{"formula": "Ga8Al7Ge2SiAs14", "sg": "Fmm2", "xc": "r2SCAN", "average volume per atom [Å3/atom]": 22.8}
{"formula": "Mg6IrRh2Cu3", "sg": "C2/m", "case": "P = 3 GPa", "xc": "LDA (VWN)", "average DOS within approximately ±0.4 eV of the Fermi level [states/eV per atom]": 0.332}
{"formula": "2H-MoSe2", "case": "n-type conduction", "xc": "HSE06 with spin–orbit coupling", "absolute Seebeck coefficient S(T = 300 K) at doping level N = 1e+18 cm⁻³ [μV K⁻¹]": -628, "absolute Seebeck coefficient S(T = 300 K) at doping level N = 1e+19 cm⁻³ [μV K⁻¹]": -430, "absolute Seebeck coefficient S(T = 300 K) at doping level N = 1e+20 cm⁻³ [μV K⁻¹]": -242, "absolute Seebeck coefficient S(T = 300 K) at doping level N = 1e+21 cm⁻³ [μV K⁻¹]": -90}
{"formula": "Y6NiBr10", "sg": "P-1", "xc": "r²SCAN with spin–orbit coupling", "remark": "The undoped crystal's own electrons and holes change the coefficient by 10 μV/K or more up to 10¹⁹ per cm³ at 600 K and up to 10²⁰ at 900 K, and the second set's often at heavier doping and lower temperature too. Those values, of which some even have their sign reversed, hang on the gap, and on giving electrons and holes the same relaxation time. r2SCAN usually makes a gap too narrow. HSE06 gives these bands a gap of 0.86 eV", "Seebeck coefficient α (undoped, direction of maximum σ, T = 300 K) [μV K⁻¹]": -501, "Seebeck coefficient α (undoped, direction of maximum σ, T = 600 K) [μV K⁻¹]": -301, "Seebeck coefficient α (undoped, direction of maximum σ, T = 900 K) [μV K⁻¹]": -292, "zero-doping Seebeck coefficient at 300 K in the second most conductive principal direction [μV K⁻¹]": -207, "zero-doping Seebeck coefficient at 600 K in the second most conductive principal direction [μV K⁻¹]": -271, "zero-doping Seebeck coefficient at 900 K in the second most conductive principal direction [μV K⁻¹]": -222}
{"formula": "YNi4Pd", "sg": "F-43m", "xc": "r2SCAN", "magnetic moment [Bohr magnetons per atom]": 0.32}
{"formula": "Cu8O7", "sg": "Cm", "xc": "r2SCAN", "spin polarisation at the Fermi level [%]": -100}
{"formula": "Nb2Ti3N5", "sg": "P-6m2", "xc": "r2SCAN", "magnetic moment [Bohr magnetons per atom]": 0.29}
{"formula": "Cu2MgSiSe4", "sg": "I-4", "xc": "r2SCAN", "formation enthalpy [eV per atom]": -0.63}